First-principles data

Crystal, Space group, Case, Method, Remark, Result
K3Ba2AmO6, "C2/m, #12", -, r²SCAN, -, ⟨q_Bader⟩(K) 0.82 e; ⟨q_Bader⟩(Ba) 1.51 e; ⟨q_Bader⟩(Am) 2.35 e; ⟨q_Bader⟩(O) -1.30 e
C24H34N2O2Si2, "P-1, #2", -, r²SCAN+rVV10 shifted to the HSE06 gap, -, direct optical absorption onset E_onset at 1 μm⁻¹ 5.07 eV; theoretical absorption threshold measured from the band-gap energy 0.00 eV; direct optical absorption onset E_onset at 10 μm⁻¹ 5.36 eV; absorption coefficient at 589 nm from direct transitions 0.00 per μm; theoretical maximum power conversion efficiency of a 0.5 μm thick solar cell from direct absorption 0.0 %
CeY2Cu2Al7, "R-3m, #166", -, r²SCAN, -, plasma frequency ω_p 3.10 eV; root-mean-square Fermi velocity 3.89 ×10⁵ m/s; resistivity–mean free path product (ρλ) 21.5 ×10⁻¹⁶ Ω m²; smallest principal plasma frequency 2.39 eV; maximum plasma frequency 3.39 eV; ρλ along the most favorable axis 17.9 ×10⁻¹⁶ Ω m²
Zn3MnSe4, "P-43m, #215", -, r²SCAN, -, rms vibrational amplitude of zinc along a single axis at T = 298 K 0.122 Å; rms vibrational amplitude of manganese along a single axis at T = 298 K 0.106 Å; rms vibrational amplitude of selenium along a single axis at T = 298 K 0.107 Å
ScAgCuMg, "F-43m, #216", -, SevenNet-l3i5 (machine-learned potential), -, lowest ω_opt(Γ) (< 0 if imaginary) 86.79 cm⁻¹
Ag2NiGaF8, "P2/m, #10", -, r²SCAN+U, -, Ag local moment 0.32 Bohr magnetons; Ni local moment 1.76 Bohr magnetons
ZnMnHfS4, "Imma, #74", -, HSE06, -, theoretical VBM–CBM gap 0.60 eV
Mn5CrO8, "C2/m, #12", -, r²SCAN+U, -, % change in a per 1% change in cell volume 0.38; Δb/b (%) per 1% ΔV/V 0.28; percent c-axis strain at 1% volumetric strain 0.29
MgRh4Sn2, "R-3m, #166", -, r²SCAN, -, R(450 nm) 47 %; R(550 nm) 48 %; R(633 nm) 58 %; R(650 nm) 58 %
Fr2AuAsCl6, "Fm-3m, #225", -, r²SCAN+rVV10 shifted to the HSE06 gap, -, refractive index in the long-wavelength limit 2.55; high-frequency dielectric constant 6.51; real part of the complex refractive index at 589 nm 3.53; direct optical absorption onset E_onset at 1 μm⁻¹ 2.24 eV; theoretical absorption threshold measured from the band-gap energy 1.43 eV; direct optical absorption onset E_onset at 10 μm⁻¹ 2.24 eV
LaYRu, "I4mm, #107", -, r²SCAN+rVV10, -, quadrupole asymmetry parameter for ruthenium 0.00; abs(C_Q) for Ru 61.9 MHz; highest Ru NQR frequency 18.6 MHz
Cu2Ga2SeS3, "C2, #5", -, strained cells' stresses (r²SCAN), -, longitudinal modulus used as AMSET input 131 GPa
AuRhSnSe3, "Cmcm, #63", -, r²SCAN, -, volume-specific absorption cross-section σ_abs/V of a small sphere in H₂O (400–700 nm) 13 μm²/μm³; volume-specific absorption cross-section σ_abs/V of a small sphere in H₂O (700–1350 nm) 4.6 μm²/μm³
Cd5ZnSe2S2Te2, Cm, -, Stillinger-Weber (force field), -, S-wave velocity of the polycrystalline material 2.324 km/s; Debye temperature (elastic) 254.4 K
HoRh2Si2, "I4/mmm, #139", "(101) slab, outermost layer Rh, subsurface Si and, on the other side, outermost layer Ho, subsurface Rh", r²SCAN, -, mean surface energy γ 2.11 J m-2; tensile surface stress averaged over both faces and all in-plane directions 0.9 N/m
BaYbSi4N7, "P63mc, #186", T/K = 300, r²SCAN, -, lattice thermal conductivity κ_L 12 W/(m·K); lattice thermal conductivity κ_pure of isotopically pure material 12 W/(m·K); polycrystalline lattice thermal conductivity (100 nm grain size) 5.4 W/(m·K); lattice thermal diffusivity 5.5 mm²/s; C_V per unit volume 2.21 MJ/(m³ K); mode-heat-capacity-weighted average anharmonic linewidth as a percentage of frequency 0.68
Tl replacing Ge or Si at the interface between Ge and the Si(001) substrate, -, 1.69·10¹⁴ at./cm², r²SCAN, -, "energy with respect to the main interfacial site when replacing Si in the silicon interior 0.45 eV; energy at the substitutional site in the sixth Si atomic layer relative to the main interface site 0.44 eV; dopant energy on the Si lattice site in the third Si atomic layer from the interface, relative to the primary interface site 0.36 eV; substitutional impurity energy in the second atomic plane of silicon, referenced to the principal interface site 0.35 eV; E(Si site, 1st atomic layer of Si) − E(main interface site) 0.21 eV; E(Ge site, 1st atomic layer of Ge) − E(main interface site) 0.18 eV"
ScInSe2, R-3m, temperature: 300, Boltzmann equation in r²SCAN+rVV10, -, r2SCAN BTE mode-averaged phonon linewidth normalized by frequency at 300 K 18.65 %
TaPd2Au, "I4/mmm, #139", -, SCAN+rVV10, -, formation energy from the elements -0.42 eV/atom
YBiSnO6, "Pna21, #33", -, r²SCAN+rVV10, -, magnetic moment 0.00 μB/atom
Ca2ZnAsP, Cmc21, -, r²SCAN, -, average Bader volume per Ca atom 14.2 Å³; average Bader volume per Zn atom 15.6 Å³; average Bader volume per As atom 37.5 Å³; average Bader volume per P atom 32.1 Å³
LiSrBiMoO6, "R3, #146", (10-17) slab, r²SCAN, may be polar, surface energy per unit area 0.65 J m-2
PbHBrF2, "P21/m, #11", -, HSE06, -, theoretical VBM–CBM gap 4.28 eV
Sr2PbF8, Cm, -, r²SCAN, -, hole effective mass at 11 degrees from the direction perpendicular to the bc plane 11 m_0; hole eff. mass (b direction) 12 m_0; effective hole mass along a direction tilted 11° from the c axis 34 m_0